Simulation summary

With r²SCAN, we obtain for a Sn(Ge) center in rhombohedral Mg₂YCu₂Ge₂ (R-3m, #166) (1 out of 8) a ΔE_sub of 0.52 eV.
With HSE, we obtain for Te substituting for Y in scheelite-type YVO4 (I41/a) (1 in 4) a ΔE_sub of 9.11 eV.